Computed values

monoclinic HfNbRu2O8 in C2/m
functional: MACE-MPA-0 (machine-learned potential)
volume of the conventional unit cell: 283.8 Å³
number of atoms in the cell: 24

monoclinic Ag3AuCd in P21/m
functional: DFT-r2SCAN
cell volume (Z = 2): 178.1 Å³

triclinic PdSc2O4 in P-1
functional: DFT-r2SCAN
volume of the conventional unit cell: 87.64 Å³
number of formula units Z: 1

hexagonal Al3AsS6 in P63
functional: DFT-r2SCAN
volume of the unit cell: 495.6 Å³
number of formula units Z: 2

triclinic Ba3PbW2O6F8 in P1
functional: DFT-PBEsol
volume of the conventional unit cell (Z = 1): 303.3 Å³

rhombohedral ordered Mg0.2Hg0.8S0.6Se0.4 in R3m
functional: DFT-r2SCAN
cell volume V (hexagonal axes): 800.8 Å³
number of atoms in the cell: 30

MoPt5 in Cmmm
functional: DFT-PBEsol
cell volume V: 180.0 Å³
number of formula units Z: 2

tetragonal CeOF in P4/nmm
functional: r²SCAN+U
volume of the unit cell: 93.90 Å³
number of formula units Z: 2
volume per atom: 15.65 Å³

hexagonal LiBaP in P63/mmc
functional: r²SCAN+rVV10
volume of the conventional unit cell (6 atoms): 152.2 Å³

orthorhombic Al2S3 in Cmc21
functional: rVV10
unit cell volume (20 atoms): 400.8 Å³

orthorhombic CoCuSi2 in Pmn21
functional: PET-OMat-S (machine-learned potential)
remark: doubtful: it relaxed to a cell whose proportions differ from the given one's by over 8%
volume of the unit cell (Z = 2): 100.2 Å³
volume per atom: 12.52 Å³

Ga4Al2N5Sb in Cm
functional: DFT-r2SCAN
unit cell volume: 326.5 Å³
number of formula units Z: 2